When Nb6Pt3Cu2Ni (C2/m) is calculated with r²SCAN+rVV10, the unit-cell volume is 366.3 Å³ and the number of atoms in the cell is 24.

When WTaCo8Al2 (P3m1) is calculated with GGA-PBEsol, the unit cell volume (12 atoms) is 140.1 Å³.

When TaRh2B4 (Immm) is calculated with HSE12, the conventional cell volume (14 atoms) is 130.4 Å³.

We ran PET-OMat-S+D3(BJ) (machine-learned potential) on LiAgSe (Cmme) and found that its unit cell volume is 247.2 Å³ and its number of formula units Z is 4.